* Zr4CrSi3 (space group I4/mcm): DFT (PBE) total magnetic moment per formula unit 0.00 μ_B
* InN (space group R3m): r2SCAN+rVV10 total magnetic moment per formula unit 0.00 μ_B
* BeMg₂P₂ (space group I4₁/acd): r2SCAN meta-GGA total magnetic moment per formula unit 0.00 μ_B
* AsBrCl₆ (space group P1̄): r2SCAN+rVV10 total magnetic moment per formula unit 0.00 μ_B
* FeRu₂Ta (space group Fm3̄m): r2SCAN meta-GGA total magnetic moment per formula unit 4.8 μ_B
* AgNi₇ (space group R3̄m): r2SCAN meta-GGA (remark: another spin order may be lower) total magnetic moment per formula unit 5.04 μ_B
* CoPdNi4 (space group Cmmm): HISS (remark: doubtful: the cell isn't fully relaxed; another spin order may be lower) total magnetic moment per formula unit 5.94 μ_B
* LaLiO₂ (space group P2₁/c): r2SCAN meta-GGA total magnetic moment per formula unit 0.00 μ_B
* AuK (space group Fm3̄m): r2SCAN+rVV10 total magnetic moment per formula unit 0.00 μ_B
* CoPt (space group Pm3̄m): DFT (PBE) (remark: another spin order may be lower) total magnetic moment per formula unit 2.27 μ_B
* Ba₃Nb₂O₁₂Ti₂ (space group Pn3̄m): HSE06 hybrid DFT total magnetic moment per formula unit 0.00 μ_B
* AlDyO₃ (space group R3̄c): r2SCAN+rVV10 (remark: other calculations of this phase find no net moment) total magnetic moment per formula unit 5.0 μ_B
* KCa2InBr6 (space group Amm2): r2SCAN+rVV10 total magnetic moment per formula unit 0.00 μ_B
* ZnFeCrO4 (space group Imma): r2SCAN+U total magnetic moment per formula unit 2.00 μ_B
* CrN₂Ta (space group P4/mmm): DFT (PBEsol) (remark: another spin order may be lower) total magnetic moment per formula unit 2.26 μ_B
* TlNiSO4 (space group P21/m): r2SCAN+U total magnetic moment per formula unit 0.00 μ_B